{"formula": "hexagonal Zr₄GaPN₂", "sg": "P6̄m2", "xc": "GGA-PBEsol", "unit-cell volume [Å³]": 122.4, "number of formula units Z": 1}
{"formula": "CdGa2Se2S2", "sg": "P21", "xc": "HSE06+D3", "cell volume (Z = 2) [Å³]": 326.3}
{"formula": "triclinic Rb₂Sb₂SSe₃", "sg": "P1", "xc": "GGA-PBEsol", "volume of the conventional unit cell [Å³]": 277.4, "number of formula units Z": 1}
{"formula": "tetragonal intermetallic FeAg₉Zn₂", "sg": "P4/mmm", "xc": "GGA-PBEsol", "unit-cell volume [Å³]": 190.6, "number of atoms in the cell": 12}
{"formula": "tetragonal intermetallic Pt₂AgGa", "sg": "I4/mmm", "xc": "PET-OMat-S (machine-learned potential)", "cell volume [Å³]": 126.2, "number of formula units Z": 2, "volume per atom [Å³]": 15.78}
{"formula": "tetragonal strontium tin nitride (SrSnN₂)", "sg": "I4̄2d", "xc": "PET-OMat-S (machine-learned potential)", "unit cell volume [Å³]": 281.1, "number of atoms in the cell": 16}
{"formula": "ZrSi", "sg": "Cmmm", "xc": "MACE-MPA-0 (machine-learned potential)", "cell volume V [Å³]": 72.85, "number of formula units Z": 2}
{"formula": "cubic Sr₂AlSbO₆", "sg": "Fm3̄m", "xc": "PET-OMAD-S (machine-learned potential)", "volume of the unit cell (Z = 4) [Å³]": 469.6, "volume per atom [Å³]": 11.74}
{"formula": "hexagonal lanthanum chromium arsenide (LaCr₃As₃)", "sg": "P6₃/mmc", "xc": "r2SCAN+rVV10", "unit-cell volume [Å³]": 295.8, "number of atoms in the cell": 14}
{"formula": "VMoC2", "sg": "P4/mmm", "xc": "GGA-PBE", "unit cell volume [Å³]": 39.08, "number of formula units Z": 1, "volume per atom [Å³]": 9.771}
{"formula": "monoclinic yttrium aluminum gallium selenide (Y₆AlGaSe₄)", "sg": "C2/m", "xc": "HSE06 hybrid DFT", "cell volume V (24 atoms) [Å³]": 593.5}
{"formula": "tetragonal barium strontium titanium oxide (BaSrTi₂O₆)", "sg": "P4/mmm", "xc": "MACE-MPA-0 (machine-learned potential)", "unit cell volume (10 atoms) [Å³]": 126.9, "volume per atom [Å³]": 12.69}
{"formula": "tetragonal sodium thallium gallium selenide (NaTlGa₂Se₄)", "sg": "I422", "xc": "r2SCAN+rVV10", "volume of the unit cell (Z = 2) [Å³]": 389.8, "volume per atom [Å³]": 24.36}
{"formula": "tetragonal sodium tantalum niobium oxide (Na₂TaNbO₆)", "sg": "P4/m", "xc": "GGA-PBE", "volume of the conventional unit cell (10 atoms) [Å³]": 122.4, "volume per atom [Å³]": 12.24}
{"formula": "tetragonal intermetallic Co₃Ga₅", "sg": "P4̄n2", "xc": "r2SCAN meta-GGA", "cell volume [Å³]": 425.9, "number of atoms in the cell": 32, "volume per atom [Å³]": 13.31}
{"formula": "tetragonal intermetallic Y₃PdGa₂", "sg": "P4/mmm", "xc": "r2SCAN meta-GGA", "unit cell volume [Å³]": 134.0, "number of formula units Z": 1}